Simulation summary

| compound | symmetry | method | result |
|---|---|---|---|
| C13H22O4 | P-1 | DFT-HSE06 | calculated E_g^dir 6.98 eV; calculated E_gap with SO coupling 6.86 eV |
| C30H8F10N4 | P-1 | DFT-HSE06 | calculated E_g^dir 1.81 eV; calculated E_gap with SO coupling 1.80 eV |
| ScIBr | R3m | DFT-HSE06 | calculated E_g^dir 1.36 eV |
| GdLuCu2O2Te2 | P4mm | DFT-r2SCAN | calculated E_g^dir 1.55 eV; calculated E_gap with SO coupling 1.30 eV |